With PBE+U, we obtain for EuGa2P2 in No. 10 a unit cell volume of 449.6 Å³, a number of formula units Z of 4 and a volume per atom of 22.48 Å³. Calculations on Ba3RhC3N3 in No. 176 with PET-OMat-S (machine-learned potential) yield a unit cell volume of 446.1 Å³ and a number of formula units Z of 2. With r2SCAN, we obtain for NaPO2NH in No. 148 a unit cell volume (hexagonal axes, Z = 18) of 1213 Å³. With r2SCAN, we obtain for PtAu15 in P-6m2 a unit cell volume (16 atoms) of 278.7 Å³. Calculations on zirconium diphosphate (ZrP2O7) in No. 58 with PBE0 yield a unit cell volume (20 atoms) of 312.0 Å³ and a volume per atom of 15.60 Å³. Calculations on In4Ga2Sb3As3 in Cm with PBEsol yield a unit cell volume (24 atoms) of 705.0 Å³. Calculations on manganese selenophosphate (MnPSe3) in No. 148 with LDA yield a unit cell volume (hexagonal axes, 30 atoms) of 579.9 Å³. With r2SCAN, we obtain for Ba6Zn2P in No. 14 a unit cell volume (Z = 2) of 850.3 Å³ and a volume per atom of 47.24 Å³. Calculations on La2GaSi2 in No. 127 with r2SCAN yield a unit cell volume (Z = 2) of 244.9 Å³. With r2SCAN+rVV10, we obtain for Pd2S in P63/mmc a unit cell volume of 94.29 Å³, a number of formula units Z of 2 and a volume per atom of 15.71 Å³. Calculations on Sr2AgAuBi2 in No. 8 with PET-MAD-S 1.6 (machine-learned potential) yield a unit cell volume of 721.1 Å³ and a number of atoms in the cell of 24. Calculations on Zn2SSe in I-42d with HSE06 yield a unit cell volume of 344.0 Å³ and a number of formula units Z of 4. Calculations on CaC18 in No. 189 with r2SCAN+rVV10 yield a unit cell volume (19 atoms) of 176.3 Å³. Calculations on CuMnPt2O6 in No. 65 with r2SCAN+U yield a unit cell volume (20 atoms) of 221.8 Å³ and a volume per atom of 11.09 Å³. Calculations on MgPtSi in No. 62 with r2SCAN yield a unit cell volume of 191.9 Å³ and a number of atoms in the cell of 12. With r2SCAN+rVV10, we obtain for PdPtF8 in No. 5 a unit cell volume (20 atoms) of 243.2 Å³ and a volume per atom of 12.16 Å³.